Simulation summary

Crystal, Space group, System, Theory, Remark, Result
BaCaN, R3m, -, r2SCAN+rVV10, -, interband ε_2 at 0.5 eV 0.04; interband ε_2 at 0.75 eV 1.2; interband ε_2 at 1 eV 2.5; interband ε_2 at 1.25 eV 2.5; interband ε_2 at 1.5 eV 1.7; interband ε_2 at 2 eV 2.5
VMo2, Cmcm, -, r²SCAN, -, interband ε_2 at 0.5 eV 86; interband ε_2 at 0.75 eV 56; interband ε_2 at 1 eV 45; interband ε_2 at 1.25 eV 42; interband ε_2 at 1.5 eV 34; interband ε_2 at 2 eV 28
Mg₂HgZnS₄, I-42m, p-type carriers, r2SCAN + SOC, -, absolute Seebeck coefficient S(T = 900 K) at doping level N = 1e+18 cm⁻³ 784 μV/K; absolute Seebeck coefficient S(T = 900 K) at doping level N = 1e+19 cm⁻³ 585 μV/K; absolute Seebeck coefficient S(T = 900 K) at doping level N = 1e+20 cm⁻³ 388 μV/K; absolute Seebeck coefficient S(T = 900 K) at doping level N = 1e+21 cm⁻³ 198 μV/K
Al₃PAs₂, I-4m2, -, SG4, -, calculated VBM–CBM gap 1.2 eV
Ce2PdS4, Fdd2, -, r²SCAN, -, net magnetic moment μ 0.0 μB per atom
L12 NbRh₃, -, -, r²SCAN, -, λ_ep 0.26; partial λ of the lowest three phonon branches relative to λ_tot 24 %; superconducting critical temperature T_c 0.00 K; superconducting critical temperature T_c (anisotropic calculation) 0.00 K; electronic specific heat coefficient γ including electron-phonon enhancement 5.9 mJ/(K² mol of formula units); density of states at the Fermi level for both spins 0.50 per eV per atom
C₁₂H₁₂N₄O₈P₂Zn₂, P2₁/c, -, r2SCAN+rVV10, -, 3d orbital population per Zn atom (occupied states) 9.9; normalized first moment of the occupied Zn 3d projected density of states about the VBM -4.16 eV; 2p orbital population per C atom (occupied states) 2.8; normalized first moment of the occupied C 2p projected density of states about the VBM -4.85 eV; 3p orbital population per P atom (occupied states) 1.1; normalized first moment of the occupied P 3p projected density of states about the VBM -5.29 eV
SrCaZnSi₃, Fmmm, -, r²SCAN, -, absorption cross section per unit volume of a small sphere in water from 400 to 700 nm 11 μm²/μm³; absorption cross section per unit volume of a small sphere in water from 700 to 1350 nm 11 μm²/μm³
Ag₂MoO₅, C2/c, -, HSE, -, max abs(m) in O atomic spheres 0.43 μ_B; max abs(m) in Ag atomic spheres 0.40 μ_B
BiInSn2Br8, P-1, -, r2SCAN+rVV10, -, formation energy from the elements -0.8 eV atom⁻¹
Tl2O3, R-3c, -, r²SCAN, -, mean atoms-in-molecules (AIM) basin volume for Tl 16.3 Å³; mean atoms-in-molecules (AIM) basin volume for O 13.1 Å³
Sr₂SnTe₂S₂, P2₁/m, -, HSE06 + SOC, -, "intrinsic S(600 K) along the σ_max axis -719 μV/K; intrinsic S(900 K) along the σ_max axis -556 μV/K; Seebeck coefficient α without doping (second most conductive axis, T = 600 K) 551 μV/K; Seebeck coefficient α without doping (second most conductive axis, T = 900 K) 381 μV/K; Seebeck coefficient α without doping (third most conductive axis, T = 600 K) 210 μV/K; Seebeck coefficient α without doping (third most conductive axis, T = 900 K) 145 μV/K"
Ag2SiO3, P21/c, -, r²SCAN, -, K_0 50 GPa
Ir₂P(111) deposited on Fe₃Al₂Si₃(001), -, -, r2SCAN+rVV10, this method failed a lab check: work of separation, ideal work of separation 3.87 J/m2
hydrogen interstitial defect at the interface formed by Si₀.₅Ge₀.₅ on the (110) face of silicon, -, 0.6×10¹⁴/cm², r²SCAN, the alloy is an ordered stand-in, dopant segregation energy (interface minus Si bulk) 0.00 eV; impurity segregation energy (interface minus bulk Si₀.₅Ge₀.₅) -0.01 eV
ZnPbO₃, R32, -, r²SCAN, -, "wavenumber of the lowest-lying optical phonon at the Brillouin zone centre (negative if imaginary) 96.55 cm⁻¹; κ_l,avg (300 K) 3.478 W m-1 K-1; κ_lat ⊥ c at 300 K 3.455 W m-1 K-1; lattice thermal conductivity κ_L along c at 300 K 3.525 W m-1 K-1; isotropic average of the lattice thermal conductivity tensor at 300 K in the absence of isotopic disorder 3.486 W m-1 K-1"